zinc-blende GeSi (space group F-43m), Co on Ge's site / r²SCAN with HSE06 band edges / N$_{unpaired}$ (q = +1): 0.00 / N$_{unpaired}$ (q = 0): 1 / N$_{unpaired}$ (q = -2): 1